Computed values

trigonal BaPdPO6 (P312) | r²SCAN+rVV10 | unit cell volume (9 atoms): 120.4 Å³
orthorhombic V3PtN (Pmmm) | MACE-MPA-0 (machine-learned potential) | unit-cell volume (5 atoms): 61.05 Å³ | volume per atom: 12.21 Å³
orthorhombic Sb2OS2 (Pccn) | r²SCAN+D4 | volume of the conventional unit cell (20 atoms): 495.0 Å³
trigonal Ga2AlAs3 (P3m1) | GGA-PBE | unit cell volume: 143.1 Å³ | number of formula units Z: 1
K2H2Se (C2/c) | LDA | unit cell volume (20 atoms): 410.9 Å³
PbSnMgTe3 (Imm2) | GGA-PBEsol | cell volume V (12 atoms): 361.7 Å³
monoclinic InGa5P6 (Cm) | PET-OMat-S (machine-learned potential) | cell volume V: 522.3 Å³ | number of atoms in the cell: 24
rhombohedral In6AlSb7 (R3m) | GGA-PBEsol | conventional cell volume (hexagonal axes): 1423 Å³ | number of atoms in the cell: 42 | volume per atom: 33.87 Å³
monoclinic ScAlN2 (C2/m) | GGA-PBE | unit cell volume: 240.4 Å³ | number of formula units Z: 6
trigonal Mo3RuCo2Si3 (P3m1) | GGA-PBE | cell volume: 135.6 Å³ | number of atoms in the cell: 9
NaCa2SbH2 (Cmcm) | r²SCAN | cell volume: 514.6 Å³ | number of formula units Z: 4 | volume per atom: 21.44 Å³
SiS2 (C2) | r²SCAN | volume of the unit cell: 665.5 Å³ | number of formula units Z: 8 | volume per atom: 27.73 Å³
orthorhombic Cs2AgBi (Cmcm) | PBEsol+D3 | cell volume V: 635.0 Å³ | number of formula units Z: 4
Li2LaReN4 (I-42m) | GGA-PBE | unit-cell volume: 205.3 Å³ | number of atoms in the cell: 16
LiSr2CuAs2 (P-6m2) | r²SCAN+rVV10 | unit-cell volume: 135.4 Å³ | number of formula units Z: 1 | volume per atom: 22.57 Å³
tetragonal HfTiGa4Al6 (I-42m) | PET-OMAD-S (machine-learned potential) | unit cell volume: 407.8 Å³ | number of formula units Z: 2 | volume per atom: 16.99 Å³
B5PAsSb3 (R3m) | r²SCAN | unit-cell volume (hexagonal axes): 477.4 Å³ | number of atoms in the cell: 30 | volume per atom: 15.91 Å³
trigonal TiV2O4 (P-3m1) | r²SCAN | unit-cell volume (14 atoms): 157.9 Å³
orthorhombic AgZn6Ga (Amm2) | r²SCAN | unit cell volume (Z = 2): 239.5 Å³
cubic SnTe2O6 (Pa-3) | r²SCAN | cell volume V: 615.4 Å³ | number of atoms in the cell: 36
Ruddlesden-Popper Ca3Ti2O7 | PBE0 | unit-cell volume: 568.3 Å³ | number of atoms in the cell: 48
orthorhombic TiSBr (Pmmn) | r²SCAN+rVV10 | cell volume V: 129.3 Å³ | number of atoms in the cell: 6
monoclinic BaAg2In2 (C2/c) | r²SCAN | unit-cell volume (20 atoms): 554.8 Å³ | volume per atom: 27.74 Å³
trigonal LiPtGa (P-3m1) | GGA-PBEsol | conventional cell volume (Z = 2): 82.98 Å³
monoclinic InAlSe3 (Cc) | GGA-PBEsol | conventional cell volume (20 atoms): 531.0 Å³
K4PdS3 (Immm) | optB86b-vdW | unit-cell volume: 414.9 Å³ | number of atoms in the cell: 16
monoclinic TiNb5C5 (C2/m) | r²SCAN | cell volume: 262.0 Å³ | number of atoms in the cell: 22 | volume per atom: 11.91 Å³
WFe2B2 (P42/mnm) | r²SCAN | cell volume: 195.2 Å³ | number of atoms in the cell: 20 | volume per atom: 9.760 Å³
monoclinic Co2Pt5Ni3 (C2/m) | GGA-PBEsol | unit cell volume (Z = 2): 257.6 Å³
tetragonal Ba2Sr3LaCa6 (I4mm) | r²SCAN | volume of the conventional unit cell: 1178 Å³ | number of formula units Z: 2 | volume per atom: 49.06 Å³
InGaSb2N4 (R3m) | GGA-PBE | cell volume (hexagonal axes, 24 atoms): 388.4 Å³
trigonal ZrTiSe2Te2 (P3m1) | rVV10 | volume of the unit cell: 162.0 Å³ | number of formula units Z: 1 | volume per atom: 27.01 Å³